Computed values

According to r2SCAN+rVV10, Pb2O(CO3) [P212121] has a magnetic moment per formula unit of 0.00 μB.

According to r²SCAN, Ba2GaBi [Amm2] has a magnetic moment per formula unit of 0.00 μB.

At the r2SCAN+U level, BaAl2VO6 [Cmc2_1] (remark: the magnetic order is undecided) shows a magnetic moment per formula unit of 1.0 μB.

According to r²SCAN, Zr5Sn4 [P6_3/mcm] has a magnetic moment per formula unit of 0.00 μB.

According to PBEsol+D3(BJ)+U, EuHg [R-3m] (remark: another spin order may be lower) has a magnetic moment per formula unit of 7.40 μB.

According to r2SCANh, YTa3O9 [P21/m] has a magnetic moment per formula unit of 0.00 μB.

At the r²SCAN level, ThPd [Pnma] shows a magnetic moment per formula unit of 0.00 μB.

According to GGA-PBEsol, Mg5Co6Al [Immm] (remark: another spin order may be lower) has a magnetic moment per formula unit of 3.25 μB.

At the GGA-PBEsol level, Ti2Co3Al2 [R3m] (remark: doubtful: two programs disagree under PBEsol; another spin order may be lower) shows a magnetic moment per formula unit of 1.53 μB.

According to r2SCAN+rVV10, GdBi18Sb5Se36 [Pm] (remark: the magnetic order is undecided) has a magnetic moment per formula unit of 7.00 μB.

According to r2SCAN+rVV10, RbBiO2 [C2/c] has a magnetic moment per formula unit of 0.00 μB.

At the r²SCAN level, Sm3Cu6Sn5 [Immm] (remark: 4f moments left out) shows a magnetic moment per formula unit of 0.00 μB.

At the HSEsol level, vysotskite (PdS) [P42/m] shows a magnetic moment per formula unit of 0.00 μB.

At the r²SCAN level, Ni2Si3 [Pnma] shows a magnetic moment per formula unit of 0.00 μB.

According to r2SCAN+rVV10, InGa2N3 [Pna21] has a magnetic moment per formula unit of 0.00 μB.

At the r2SCAN+rVV10 level, KAl2GeAs [P2_1/c] shows a magnetic moment per formula unit of 0.00 μB.

At the TM level, D03 Fe3Ge shows a magnetic moment per formula unit of 5.43 μB.

At the optB86b-vdW level, SO2 [Aea2] shows a magnetic moment per formula unit of 0.00 μB.

According to r2SCAN+rVV10, ZrMoO5 [P2_12_12_1] has a magnetic moment per formula unit of 0.00 μB.

At the vdW-DF3-opt2 level, B19 TiPt [Pmma] shows a magnetic moment per formula unit of 0.00 μB.

At the r2SCAN+rVV10 level, Cs3WPTe3 [Pnma] shows a magnetic moment per formula unit of 0.00 μB.

According to MS-B86bl, MnCo2Pb [Fm-3m] has a magnetic moment per formula unit of 5.33 μB.

According to r²SCAN, CuS [F-43m] has a magnetic moment per formula unit of 0.00 μB.

According to r²SCAN, Ta5Mn4Co [P4/mmm] (remark: other calculations of this phase find no net moment) has a magnetic moment per formula unit of 1.69 μB.